{"compound": "Sc4C2SSe", "space_group": "P-6m2", "method": "MACE-MPA-0 (machine-learned potential)", "volume of the unit cell [Å³]": 126.8, "number of formula units Z": 1}
{"compound": "NbTaZnSr3O9", "space_group": "P3m1", "method": "r2SCAN meta-GGA", "volume of the unit cell [Å³]": 194.9, "number of formula units Z": 1}
{"compound": "ordered InSe0.75S0.25", "space_group": "Cm", "method": "r2SCAN+D3(BJ)", "volume of the conventional unit cell (16 atoms) [Å³]": 460.4}
{"compound": "CoMg2Y", "space_group": "Cmcm", "method": "r2SCAN meta-GGA", "unit-cell volume [Å³]": 337.6, "number of atoms in the cell": 16}
{"compound": "NaCl-type SnSe", "method": "r2SCAN meta-GGA", "cell volume (Z = 4) [Å³]": 217.0, "volume per atom [Å³]": 27.12}
{"compound": "Na4AsI", "space_group": "P4/mmm", "method": "r2SCAN+rVV10", "cell volume V (6 atoms) [Å³]": 182.5, "volume per atom [Å³]": 30.41}
{"compound": "In3Ta", "space_group": "P4/mmm", "method": "DFT (PBEsol)", "volume of the unit cell (Z = 1) [Å³]": 84.75}
{"compound": "Al4InP3As2", "space_group": "I-4m2", "method": "DFT-LDA", "unit-cell volume [Å³]": 436.4, "number of formula units Z": 2}
{"compound": "Sc2CO", "space_group": "R-3m", "method": "r2SCAN+rVV10", "unit cell volume (hexagonal axes, 12 atoms) [Å³]": 142.6}
{"compound": "AlKS2", "space_group": "R-3m", "method": "r2SCAN meta-GGA", "cell volume (hexagonal axes) [Å³]": 245.6, "number of atoms in the cell": 12, "volume per atom [Å³]": 20.47}
{"compound": "Pb2Sn3SeTe4", "space_group": "C2/m", "method": "DFT (PBEsol)", "conventional cell volume [Å³]": 619.4, "number of atoms in the cell": 20, "volume per atom [Å³]": 30.97}
{"compound": "HfLa2SrO6", "space_group": "R-3", "method": "DFT (PBEsol)", "unit-cell volume (hexagonal axes) [Å³]": 468.6, "number of atoms in the cell": 30, "volume per atom [Å³]": 15.62}
{"compound": "PbPtCd2Sr", "space_group": "I4mm", "method": "r2SCAN meta-GGA", "unit cell volume (10 atoms) [Å³]": 258.2}
{"compound": "FeReB2", "space_group": "Amm2", "method": "HSE06 hybrid DFT", "remark": "doubtful", "conventional cell volume (Z = 2) [Å³]": 74.06, "volume per atom [Å³]": 9.257}
{"compound": "PbSn2Pd9", "space_group": "P-3m1", "method": "DFT (PBEsol)", "cell volume V (12 atoms) [Å³]": 191.6, "volume per atom [Å³]": 15.96}
{"compound": "Ag3Mg3Sc4", "space_group": "P4mm", "method": "r2SCAN meta-GGA", "unit cell volume [Å³]": 417.0, "number of formula units Z": 2, "volume per atom [Å³]": 20.85}